Computed values

formula	space group	case	theory	remark	result
GdFeO3-type RhBiO3	-	-	HSE06 with spin–orbit coupling	-	σ/τ at zero doping and T = 900 K 0.00064 ×10¹⁸ per Ω m s
InZnLaTe3	Cmcm, #63	-	r²SCAN+rVV10	-	mean atomic volume 33 Å3/atom
Cu2CdGeTeSe3	Cm	Cd vacancy, in the growth that favours it most	r²SCAN+rVV10 with HSE06 band edges	-	E_f(q = 0, EF = E_VBM) 1.48 eV; E_f(q = -1, EF = E_VBM) 1.52 eV; E_f(q = -2, EF = E_VBM) 1.68 eV
Mg5In	P-62m	-	PET-OMAD-S (machine-learned potential)	-	formation energy -0.1 eV per atom
C10H9N	P21/c	-	r²SCAN+rVV10	-	energy above hull (E_hull) 147 meV/atom; E_coh 5.17 eV per atom; density 1.33 g/cm^3
Co2ScSi3	C2/m, #12	-	r2SCAN	-	absorptive part of the interband relative permittivity at 0.5 eV 34; absorptive part of the interband relative permittivity at 0.75 eV 26; absorptive part of the interband relative permittivity at 1 eV 28; absorptive part of the interband relative permittivity at 1.25 eV 27; absorptive part of the interband relative permittivity at 1.5 eV 20; absorptive part of the interband relative permittivity at 2 eV 17
R3m MoS2(0001) with a P4/mmm MnPt(101) overlayer	-	-	r²SCAN+rVV10	-	shortest distance across the interface 2.43 Å; interface dipole potential 0.09 eV
R-3m B6As(10-11)/Immm RbO(011) interface	-	-	r²SCAN+rVV10 with HSE06 band edges	-	valence band offset (B6As relative to RbO) -1.22 eV; conduction band offset (B6As relative to RbO) -1.33 eV
MoSe4Cl	P-1, #2	-	r²SCAN+rVV10	-	4d-projected electron count per Mo site in the occupied bands 5.1; 4p-projected electron count per Se site in the occupied bands 4.0; DOS-weighted average of E − E_VBM over occupied Se 4p states -3.19 eV; 3p-projected electron count per Cl site in the occupied bands 5.5; DOS-weighted average of E − E_VBM over occupied Cl 3p states -1.84 eV
zinc-blende cadmium telluride	F-43m, #216	Na-on-Cd substitution complexed with a Te-site vacancy (Na(Cd)–V(Te))	HSE06	-	(+/-) thermodynamic transition level above the valence band edge 1.28 eV; (+/-) thermodynamic transition level below the conduction band edge 0.24 eV
C2H8Cl2CuN4 (1 0 0) surface	C2/c, #15	terminated by CuNCl over N	r²SCAN+rVV10	-	displacement of surface nitrogen atoms away from the middle of the slab 0.34 Å; displacement of surface chlorine atoms away from the middle of the slab 0.32 Å; displacement of surface copper atoms away from the middle of the slab -0.08 Å
amorphous Ta2O5	-	Zn interstitial (Zn(i)), mean across sites	HSE06	this method failed its lab check; a learned potential made the glass	(2+/0) thermodynamic transition level above the valence band edge 4.23 eV; (2+/0) thermodynamic transition level below the conduction band edge 0.66 eV
MoAg4O4	I-4, #82	-	TASK	-	computed energy gap 0.6 eV
Nb2BaO4	Pbcm, #57	valence-band holes	r²SCAN with spin–orbit coupling	The undoped crystal's own electrons and holes change the coefficient by 10 μV/K or more up to 10¹⁸ per cm³ at 900 K, and the second set's often at heavier doping and lower temperature too. Those values hang on the gap, and on giving electrons and holes the same relaxation time. r2SCAN usually makes a gap too narrow	Seebeck coefficient α for a doping density of 1e+18/cm³ at 900 K 447 uV/K; Seebeck coefficient α for a doping density of 1e+19/cm³ at 900 K 379 uV/K; Seebeck coefficient α for a doping density of 1e+20/cm³ at 900 K 196 uV/K; Seebeck coefficient α for a doping density of 1e+21/cm³ at 900 K 80 uV/K
Al4Ga2NiY	P4/mmm, #123	-	r2SCAN	-	mean atomic volume 17 Å3/atom
Ru2HoP2	I4/mmm, #139	-	r2SCAN	-	absorptive part of the interband relative permittivity at 3 eV 13; absorptive part of the interband relative permittivity at 5 eV 11